## SrCaAu$_2$Al$_2$ intermetallic in P$\bar{3}$m1
r2SCAN results
interband ε2 (0.5 eV): 32
interband ε2 (0.75 eV): 21
interband ε2 (1 eV): 33
interband ε2 (1.25 eV): 29
interband ε2 (1.5 eV): 25
interband ε2 (2 eV): 11

## MgPt$_6$Sn intermetallic in P4/mmm
r2SCAN results
phonon-limited resistivity at 300 K: 28.5 μΩ cm

## Rh(001) deposited on YF$_3$(010)
r2SCAN+rVV10 with HSE06 band edges results
electron barrier: 4.10 eV

## Y3RuSn3 in C2/m
r2SCAN results
field gradient Vzz (Ru): 4.99 ×10²¹ V/m²
field gradient's asymmetry (Ru): 0.01
quadrupole coupling size (Ru): 55.5 MHz
highest NQR line (Ru): 16.6 MHz

## Zr2NiS4 in Cm, neutral Zr-on-Ni antisite, 35-atom cell, from the pure elements
GAM results
remark: doubtful: it includes the strain energy of another functional's geometry
defect formation energy: 0.58 eV

## CsRbCl$_2$O$_6$ in C2/c
r2SCAN results
volume: 21.2 Å³/atom

## TiCu$_3$Au$_4$ intermetallic in Pmma
r2SCAN results
mean Bader charge (Ti): 1.59 e
mean Bader charge (Cu): 0.28 e
mean Bader charge (Au): -0.61 e

## scandium silicide Sc$_5$Si$_3$ in P6$_3$/mcm, Zr substitutional on Sc (15-fold site), sublattice concentration 1/20
vdW-DF-C09 results
density of states within about 0.4 eV of the Fermi level: 0.681 states/eV per atom

## silver hafnium chloride Ag$_2$HfCl$_6$ in P$\bar{3}$1m
r2SCAN+rVV10 results
layer ionisation energy: 7.05 eV
layer electron affinity: 4.06 eV
layer thickness between outermost nuclei: 2.91 Å
layer strain when freed: 0.0 %
layer spacing in the crystal: 5.89 Å
shortest contact between layers: 3.60 Å

## Ni$_4$Sn$_3$ intermetallic in Pm
r2SCAN results
bulk modulus: 140 GPa

## ZrS$_2$Br$_2$ in C2/m
r2SCAN+D3(BJ) results
volume: 26.4 Å³/atom

## P4/mcc TaTe4(110) on Fm-3m LaN(100)
r2SCAN+rVV10 with HSE06 band edges results
remark: this method failed a lab check: a barrier's change between two metals on one substrate
electron barrier: 0.135 eV
hole barrier: 0.507 eV